Calculated properties

According to r²SCAN, the (310) surface of cubic PbTiO3 in Pm-3m (ending in half a plane of O over PbTiO) has an isotropic part of the mean tensile surface stress of 1.5 N/m.